Simulation summary

crystal & space group & system & method & remark & result \\
\hline
Mg$_{2}$Ga$_{2}$TeS$_{4}$ & P$\bar{3}$m1 & - & r2SCAN+rVV10 & - & net magnetic moment μ 0.00 μB per atom \\
Mg$_{3}$GeN & Pm$\bar{3}$m & - & DFT-PBEsol & - & atomic volume 15.2 Å3/atom \\
MnSe & R$\bar{3}$m & point defect $\mathrm{Se_{Mn}}^{×}$ (7-fold site), Se-rich environment, 24 atoms per supercell & DFT (r2SCAN) & not the ground state; doubtful: it includes the strain energy of another functional's geometry & formation enthalpy 2.02 eV \\
Ag$_{2}$InAlSe$_{4}$ & I$\bar{4}$ & - & r2SCAN+rVV10 and r2SCAN & - & C11 72.4 GPa; C12 52.0 GPa; C13 51.9 GPa; C33 65.3 GPa; C44 16.1 GPa; C66 21.8 GPa \\
Na$_{3}$(CO$_{3}$)F & R$\bar{3}$c & - & DFT (r2SCAN) & - & atomic volume 11.2 Å3/atom \\
ordered Mg$_{0.25}$Hg$_{0.75}$Se & I$\bar{4}$2m & - & r2SCAN + spin-orbit coupling & The undoped crystal's own electrons and holes change the coefficient by 10 μV/K or more up to 10¹⁹ per cm³ at 600 K and up to 10²⁰ at 900 K, and the second set's often at heavier doping and lower temperature too. Those values, of which some even have their sign reversed, hang on the gap, and on giving electrons and holes the same relaxation time. r2SCAN usually makes a gap too narrow. HSE06 gives these bands a gap of 0.69 eV & intrinsic thermopower at room temperature -340 uV/K; intrinsic thermopower at 600 K -172 uV/K; intrinsic thermopower at 900 K -123 uV/K \\
CaAgSn$_{3}$ & Cmmm & - & DFT (r2SCAN) & - & density of states at the Fermi energy including spin-orbit interaction 0.30 per eV per atom \\
orthorhombic perovskite SrZrO$_{3}$ & Pnma & - & DFT (r2SCAN) & - & net magnetic moment μ 0.00 μB per atom \\
HfRh$_{2}$IrB & P4/mmm & - & DFT (r2SCAN) & - & EFG asymmetry parameter η at the B site 0.00 \\
Ba$_{4}$Rh$_{3}$NbO$_{12}$ & R$\bar{3}$m & - & hybrid DFT (HSE06) & - & calculated smallest direct gap 1.24 eV; calculated band gap including spin-orbit coupling 1.04 eV; calculated smallest direct gap including spin–orbit coupling (SOC) 1.24 eV \\
Cs3AcPu2Te6 & C2/m & - & r2SCAN+rVV10 & - & mean Cs Bader volume 41.2 Å³; mean Ac Bader volume 27.7 Å³; mean Pu Bader volume 24.0 Å³; mean Te Bader volume 51.5 Å³ \\
Lu2Ti4O11 & C2/c & - & DFT (r2SCAN) & - & atomic volume 11.6 Å3/atom \\